Calculated properties

PtPb (space group P63/mmc) by Eliashberg theory (on r²SCAN's linear response, with PBEsol's spin-orbit correction) -> r2SCAN electronic specific heat coefficient γ, including any spin-orbit correction 4.06 mJ/(mol K²), anisotropic Eliashberg Tc (r2SCAN, with any spin-orbit correction) 3.0 K, λ 0.75, isotropic Eliashberg Tc 2.6 K, superconducting gap variation across the Fermi surface (r2SCAN, SOC-corrected where applicable) 64 %, intrinsic London penetration depth from r²SCAN, with any correction for spin-orbit coupling 41 nm
MgC2 (space group P42/mnm, no. 136), +0.75% biaxial strain parallel to (110) by HSE06 (remark: doubtful) -> hole eff. mass (directional harmonic avg.) 1.329 m_e
CaMgSn (space group Pnma, no. 62) by r2SCAN -> ε′(633 nm) 19, ε2 at 633 nm 27
Ag2HgSiS3Te (space group Cm) by r2SCAN -> calculated band-gap energy 0.50 eV
Ba2Sr2P2O (space group I4/mmm) by r²SCAN+rVV10 -> V/N 28.1 Å^3/atom
C9H10AgNO3 (space group P21) by r²SCAN+rVV10 -> bulk modulus B 20 GPa
Sr3GeH2 (space group Cmcm, no. 63) by r²SCAN+SOC -> spin-splitting energy ΔE (VB) 0.00 meV, linear-in-k valence-band spin-splitting parameter 0.00 eV Å, CB spin splitting 0.00 meV, conduction-band spin-splitting coefficient α 0.00 eV Å
HgS (space group C2/c), temperature: 900, bands: hse06, carriers: electrons, doping: 19 by AMSET without the carriers' screening of phonons (r²SCAN's bands fitted to HSE06's, with spin-orbit coupling) -> n-type Seebeck coefficient S (10¹⁹ cm⁻³, 900 K, AMSET) -464 uV/K, peak n-type thermoelectric power factor S²σ at 900 K from AMSET 15.0 μW/(cm K²), n-type PF_max at 900 K (AMSET, best axis) 24.8 μW/(cm K²), ratio of the maximum n-type power factor along the best axis to the worst-axis power factor at the same carrier concentration (AMSET, 900 K) 8.4, maximum figure of merit zT under electron doping at 900 K using an assumed lattice thermal conductivity 0.72